{"compound": "monoclinic NiInAg2F8", "space_group": "#10", "method": "rev-vdW-DF2", "net magnetic moment per formula unit [μB]": 1.06}
{"compound": "orthorhombic Ni3CoB2", "space_group": "#42", "method": "WC", "remark": "other calculations of this phase find no net moment", "magnetic moment [μB per formula unit]": 0.72}
{"compound": "orthorhombic ZnBaOS", "space_group": "#63", "method": "HSE06", "net magnetic moment per formula unit [μB]": 0.00}
{"compound": "monoclinic Tl3BS3", "space_group": "#11", "method": "r2SCAN+rVV10", "magnetic moment [μB/formula unit]": 0.00}
{"compound": "rhombohedral SnPbI2", "space_group": "#166", "method": "r2SCAN+rVV10", "total spin moment per formula unit [μB]": 0.00}
{"compound": "orthorhombic Pd7CoNb", "space_group": "#44", "method": "r2SCAN", "remark": "the magnetic order is undecided", "magnetic moment [μB per formula unit]": 0.00}
{"compound": "schiavinatoite (NbBO4)", "method": "r2SCAN", "magnetic moment per formula unit [μB]": 0.00}
{"compound": "monoclinic Ta2Hf4RbN9", "space_group": "#12", "method": "r2SCAN", "net moment [μB per formula unit]": 0.00}
{"compound": "GaSn3As5", "space_group": "P222", "method": "r2SCAN+rVV10", "total spin moment [μB/formula unit]": 0.00}
{"compound": "orthorhombic V6SrO11", "space_group": "#40", "method": "r2SCAN+U", "net magnetic moment [μB/formula unit]": 6.00}
{"compound": "orthorhombic CrV2TiN4", "space_group": "#65", "method": "optB88-vdW", "remark": "doubtful", "net moment [μB per formula unit]": 0.27}
{"compound": "orthorhombic Na7C8S3", "space_group": "#25", "method": "r2SCAN", "net moment [μB/formula unit]": 0.00}